Computed values

Zr₃Nb₃Au₂ (R32)
functional: OFR2
cell volume V (hexagonal axes): 452.1 Å³
number of atoms in the cell: 24

Ca3Sn2GeTe6 (P1)
functional: DFT-r2SCAN
unit cell volume: 387.9 Å³
number of atoms in the cell: 12

Ba₃Zn₂Pb₄ (C2/m)
functional: DFT-HSE06
volume of the conventional unit cell: 627.8 Å³
number of formula units Z: 2
volume per atom: 34.88 Å³

Rb₂CaMgAs₂ (P-4m2)
functional: PET-OMat-S (machine-learned potential)
unit-cell volume (6 atoms): 194.9 Å³

Zr₂Cu₃Al₁₀ (P4/mmm)
functional: DFT-r2SCAN
cell volume V (Z = 1): 237.4 Å³

Pd3Se6S2 (R-3)
functional: r2SCAN+rVV10
volume of the conventional unit cell (hexagonal axes): 664.3 Å³
number of formula units Z: 3
volume per atom: 20.13 Å³

β-Sr₂GeN₂
functional: r2SCAN+rVV10
conventional cell volume (40 atoms): 742.1 Å³

PtRuP₈F₂₄ (Cmm2)
functional: HSE06+D3
volume of the conventional unit cell (68 atoms): 1122 Å³

BaMgPH (P3m1)
functional: DFT-HSE06
conventional cell volume (Z = 1): 84.32 Å³

Rb2KRhF6 (Fm-3m)
functional: SevenNet-l3i5+D3(BJ) (machine-learned potential)
unit-cell volume: 724.1 Å³
number of atoms in the cell: 40

CoF2 (P42/mnm)
functional: HSEsol
unit cell volume (6 atoms): 68.10 Å³

Pb₄CdSe₅ (I4/mmm)
functional: DFT (LDA)
conventional cell volume: 539.6 Å³
number of atoms in the cell: 20
volume per atom: 26.98 Å³